[DFT-r2SCAN] Sc3AuAl3Sn2 (P-62m, #189): energy above hull = 59 meV/atom, cohesive energy = 4.24 eV/atom, states at Fermi level = 0.67 per eV per atom, unenhanced Sommerfeld coefficient = 14.22 mJ/(mol K²), density = 5.99 g/cm³, formation energy with spin-orbit coupling = -0.605 eV/atom
[DFT-r2SCAN] LuNiSn (Pnma, #62): energy above hull = 0.0 meV/atom, cohesive energy = 4.74 eV/atom, states at Fermi level = 0.45 per eV per atom, unenhanced Sommerfeld coefficient = 3.21 mJ/(mol K²), density = 10.16 g/cm³, formation energy with spin-orbit coupling = -0.662 eV/atom
[r2SCAN+rVV10] Ag3Bi2GeTe6 (C2/m, #12): energy above hull = 39 meV/atom, cohesive energy = 2.93 eV/atom, states at Fermi level = 0.27 per eV per atom, unenhanced Sommerfeld coefficient = 7.6 mJ/(mol K²), density = 7.90 g/cm³, formation energy with spin-orbit coupling = -0.095 eV/atom
[DFT-r2SCAN] Mn3Fe8Si5 (Pm-3m, #221): energy above hull = 86 meV/atom, cohesive energy = 4.61 eV/atom, states at Fermi level = 0.36 per eV per atom, unenhanced Sommerfeld coefficient = 13.8 mJ/(mol K²), density = 7.35 g/cm³
[r2SCAN+rVV10] Hg2ZnSe3 (Cc, #9): energy above hull = 23 meV/atom, cohesive energy = 2.30 eV/atom, states at Fermi level = 0.002 per eV per atom, unenhanced Sommerfeld coefficient = 0.030 mJ/(mol K²), density = 7.33 g/cm³, formation energy with spin-orbit coupling = -0.431 eV/atom
[DFT-r2SCAN] Ta3Ru4Ge (Pmmm, #47): energy above hull = 85 meV/atom, cohesive energy = 6.97 eV/atom, states at Fermi level = 0.66 per eV per atom, unenhanced Sommerfeld coefficient = 12.48 mJ/(mol K²), density = 13.91 g/cm³, formation energy with spin-orbit coupling = -0.361 eV/atom
[DFT-r2SCAN] Y2Ir4Ga3Ge (P-4m2, #115): energy above hull = 39 meV/atom, cohesive energy = 5.71 eV/atom, states at Fermi level = 0.47 per eV per atom, unenhanced Sommerfeld coefficient = 11.1 mJ/(mol K²), density = 11.37 g/cm³, formation energy with spin-orbit coupling = -0.780 eV/atom
[DFT-r2SCAN] Hf2Co2Pd (P4/mbm, #127): energy above hull = 125 meV/atom, cohesive energy = 5.65 eV/atom, states at Fermi level = 0.57 per eV per atom, unenhanced Sommerfeld coefficient = 6.75 mJ/(mol K²), density = 12.39 g/cm³, formation energy with spin-orbit coupling = -0.397 eV/atom
[DFT-r2SCAN] CoNiAs4 (P2/m, #10): energy above hull = 14 meV/atom, cohesive energy = 3.75 eV/atom, states at Fermi level = 0.20 per eV per atom, unenhanced Sommerfeld coefficient = 2.82 mJ/(mol K²), density = 7.29 g/cm³
[DFT-r2SCAN] ZrRu4Si2 (Pnma): energy above hull = 0.0 meV/atom, cohesive energy = 6.44 eV/atom, states at Fermi level = 0.22 per eV per atom, unenhanced Sommerfeld coefficient = 3.57 mJ/(mol K²), density = 9.13 g/cm³
[r2SCAN+rVV10] La4BiSb2Te (P2/m): energy above hull = 0.0 meV/atom, cohesive energy = 5.03 eV/atom, states at Fermi level = 0.29 per eV per atom, unenhanced Sommerfeld coefficient = 5.52 mJ/(mol K²), density = 6.75 g/cm³, formation energy with spin-orbit coupling = -1.580 eV/atom
[r2SCAN+rVV10] La6PtSb2 (P-62m, #189): energy above hull = 36 meV/atom, cohesive energy = 5.11 eV/atom, states at Fermi level = 0.71 per eV per atom, unenhanced Sommerfeld coefficient = 15.03 mJ/(mol K²), density = 7.51 g/cm³, formation energy with spin-orbit coupling = -0.986 eV/atom
[DFT-r2SCAN] Sc2PtSn (P4/mmm): energy above hull = 117 meV/atom, cohesive energy = 5.18 eV/atom, states at Fermi level = 0.45 per eV per atom, unenhanced Sommerfeld coefficient = 4.28 mJ/(mol K²), density = 8.26 g/cm³, formation energy with spin-orbit coupling = -0.914 eV/atom
[r2SCAN+rVV10] AuSb (Cmcm, #63): energy above hull = 58 meV/atom, cohesive energy = 3.29 eV/atom, states at Fermi level = 0.41 per eV per atom, unenhanced Sommerfeld coefficient = 1.94 mJ/(mol K²), density = 11.15 g/cm³, formation energy with spin-orbit coupling = 0.004 eV/atom
[DFT-r2SCAN] Mg3Ni6Ga2 (Im-3m, #229): energy above hull = 52 meV/atom, cohesive energy = 3.79 eV/atom, states at Fermi level = 0.47 per eV per atom, unenhanced Sommerfeld coefficient = 12.2 mJ/(mol K²), density = 6.16 g/cm³
[DFT-r2SCAN] Sc6BiP2Te3 (C2/m): energy above hull = 49 meV/atom, cohesive energy = 4.73 eV/atom, states at Fermi level = 0.34 per eV per atom, unenhanced Sommerfeld coefficient = 9.6 mJ/(mol K²), density = 5.45 g/cm³, formation energy with spin-orbit coupling = -1.391 eV/atom